Simulation summary

r²SCAN+rVV10 gives CuAlP<sub>2</sub>Se<sub>6</sub> in #146 an energy above the convex hull of 0.0 meV atom⁻¹, a cohesive energy per atom of 3.48 eV atom⁻¹ and a mass per unit volume of 4.52 g cm⁻³.
PBEsol predicts that BaIn in #63 has a DOS near E<sub>F</sub> (about ±0.2 eV) of 0.412 states/eV per atom.
r²SCAN+rVV10 shifted to the HSE06 gap gives C<sub>6</sub>H<sub>2</sub>F<sub>4</sub> (tetrafluorobenzene) in #14 a n(0) of 1.67, an electronic dielectric constant of 2.80, an index of refraction n for 589 nm light of 1.71, a zero-frequency electronic birefringence Δn(0) of 0.382, a birefringence value (Δn) at λ = 589 nm of 0.419 and a V<sub>d</sub> of 26.
r²SCAN+rVV10 predicts that HgGa<sub>4</sub>Sb<sub>4</sub>Se in #160 has a band center ε_5s − E<sub>VBM</sub> of occupied Sb states of -9.65 eV, a 5p orbital population per Sb atom (occupied states) of 3.4, a band center ε_5p − E<sub>VBM</sub> of occupied Sb states of -2.97 eV, a 4p orbital population per Se atom (occupied states) of 4.8 and a band center ε_4p − E<sub>VBM</sub> of occupied Se states of -3.15 eV.
r²SCAN+rVV10 predicts that RbFeS<sub>2</sub> in #15 has a S-site V<sub>zz</sub> of -4.91 ×10²¹ V/m², a (V<sub>xx</sub> − V<sub>yy</sub>)/V<sub>zz</sub> at the S site of 0.21, a S quadrupolar coupling constant C<sub>Q</sub> (absolute value) of 8.24 MHz and a S NQR frequency ν<sub>NQR</sub> (highest line) of 4.15 MHz.
r2SCAN gives ordered Ti<sub>2</sub>In<sub>0.5</sub>Ga<sub>2.5</sub> in #83 a theoretical E<sub>gap</sub> of 0.0 eV.
r²SCAN+rVV10 gives 1T-TiS2 in P-3m1 (remark: In frozen waves, with the same functional and other k-points, the mode nearest to the one at 121 cm⁻¹ lies at 139, so that frequency is doubtful) a percentage change in lattice constant a for a volume change of 1% of 0.13 and a relative change in cell parameter c (%) for a relative volume change of 1% of 0.74.
HSE06 gives Pb<sub>2</sub>HfS<sub>4</sub> in #55 a theoretical smallest valence-to-conduction band separation at the same k-point of 1.86 eV, a theoretical band gap with SOC of 1.54 eV and a theoretical lowest direct bandgap including spin-orbit interaction of 1.54 eV.
r²SCAN+U predicts that NaCrSi<sub>2</sub>O<sub>6</sub> in #15 (for T = 300 K) has a grain-interior phonon thermal conductivity parallel to a at 100 nm grain size of 5.0 W/mK, a lattice thermal conductivity κ<sub>L</sub> of an individual 100 nm crystallite along the b axis of 4.9 W/mK and a c-axis κ<sub>ph</sub> within one 100 nm crystallite of 8.9 W/mK.
r2SCAN predicts that YAlO<sub>3</sub> (yttrium monoaluminate) in #74 has a closest Al–O contact distance of 1.88 Å and a closest Y–O contact distance of 2.23 Å.
r²SCAN's bands fitted to HSE06's (with spin-orbit coupling) gives ordered GaSb<sub>0.5</sub>P<sub>0.5</sub> in #122 a band-gap energy of the bands employed, from HSE06 with spin-orbit coupling (SOC) of 1.53 eV.
r2SCAN predicts that LaAsO in #141 has a volume of 20 Å³/atom.